Task: estimate the r²SCAN+rVV10 with HSE06 band edges result for Ag-site Sr (SrAg) in K5AgO2S (space group No. 123).
Answer: (0/+) thermodynamic transition level above the valence band edge 1.91 eV and (0/+) thermodynamic transition level below the conduction band edge 1.03 eV

Q: What does r²SCAN with HSE06 band edges give for the O vacancy (VO) in CuGaOS (space group No. 14)?
A: The (-/0) thermodynamic transition level above the valence band edge is 1.22 eV and the (-/0) thermodynamic transition level below the conduction band edge is 0.12 eV.

Q: What does DD-RSH-CAM give for In-site Sn (SnIn) in Cu2InAlTe4 (space group No. 121)?
A: The (0/+) thermodynamic transition level above the valence band edge is 0.81 eV, the (0/+) thermodynamic transition level below the conduction band edge is 0.66 eV, the (-/0) thermodynamic transition level above the valence band edge is 1.16 eV and the (-/0) thermodynamic transition level below the conduction band edge is 0.32 eV.

Q: What does r²SCAN with HSE06 band edges give for interstitial Ta in cubic Sc2O3 (space group Ia-3)?
A: The (+/2+) thermodynamic transition level above the valence band edge is 3.76 eV, the (+/2+) thermodynamic transition level below the conduction band edge is 1.93 eV, the (0/+) thermodynamic transition level above the valence band edge is 4.13 eV, the (0/+) thermodynamic transition level below the conduction band edge is 1.57 eV, the (-/0) thermodynamic transition level above the valence band edge is 4.92 eV and the (-/0) thermodynamic transition level below the conduction band edge is 0.78 eV.

Task: estimate the r²SCAN with HSE06 band edges result for the Cu vacancy (VCu) in SrCuScS3 (space group No. 63).
Answer: (-/0) thermodynamic transition level above the valence band edge 0.03 eV and (-/0) thermodynamic transition level below the conduction band edge 1.86 eV

Q: What does r²SCAN+rVV10 with HSE06 band edges give for S vacancy in Se2S (space group C2) (remark: From another starting structure this defect rearranged the whole cell, so a lower form exists, its energies are upper limits, and its levels may be wrong)?
A: The (0/+) thermodynamic transition level above the valence band edge is 0.19 eV, the (0/+) thermodynamic transition level below the conduction band edge is 1.85 eV, the (-/0) thermodynamic transition level above the valence band edge is 0.88 eV, the (-/0) thermodynamic transition level below the conduction band edge is 1.17 eV, the (2-/-) thermodynamic transition level above the valence band edge is 1.43 eV and the (2-/-) thermodynamic transition level below the conduction band edge is 0.62 eV.

Q: What does DD-RSH-CAM give for Ti-site Al (AlTi) in Zr3TiO8 (space group No. 121)?
A: The (-/+) thermodynamic transition level above the valence band edge is 1.67 eV and the (-/+) thermodynamic transition level below the conduction band edge is 4.46 eV.

Q: What does HSE06 give for interstitial Hg in HgBeTe2 (space group I-42d) (remark: further charges may be stable)?
A: The (0/2+) thermodynamic transition level above the valence band edge is 1.09 eV and the (0/2+) thermodynamic transition level below the conduction band edge is 0.82 eV.

Task: estimate the r²SCAN+rVV10 with HSE06 band edges result for a Cu interstitial defect (Cu_i) in bismuth iodide (space group No. 162).
Answer: (+/2+) thermodynamic transition level above the valence band edge 0.57 eV, (+/2+) thermodynamic transition level below the conduction band edge 2.31 eV, (0/+) thermodynamic transition level above the valence band edge 2.32 eV, (0/+) thermodynamic transition level below the conduction band edge 0.57 eV, (-/0) thermodynamic transition level above the valence band edge 2.56 eV and (-/0) thermodynamic transition level below the conduction band edge 0.32 eV

Q: What does r²SCAN with HSE06 band edges give for Ni on Ge's site in Ge3N4 (space group P31c) (site 6c at 0.08 0.51 0) (remark: further charges may be stable)?
A: The (0/+) thermodynamic transition level above the valence band edge is 0.45 eV, the (0/+) thermodynamic transition level below the conduction band edge is 3.35 eV, the (-/0) thermodynamic transition level above the valence band edge is 1.25 eV, the (-/0) thermodynamic transition level below the conduction band edge is 2.55 eV, the (2-/-) thermodynamic transition level above the valence band edge is 2.98 eV and the (2-/-) thermodynamic transition level below the conduction band edge is 0.81 eV.

Task: estimate the r2SCAN result for the H–Zn complex (H_i–Zn_Ga) in monoclinic gallia.
Answer: (0/+) thermodynamic transition level above the valence band edge 0.03 eV

Task: estimate the HSE06 result for O-site N (NO) in In3GaO6 (space group No. 148) (18f site at (0.02, 0.2, 0.4)) (remark: further charges may be stable).
Answer: (0/3+) thermodynamic transition level above the valence band edge 1.36 eV, (0/3+) thermodynamic transition level below the conduction band edge 1.63 eV, (-/0) thermodynamic transition level above the valence band edge 1.93 eV and (-/0) thermodynamic transition level below the conduction band edge 1.06 eV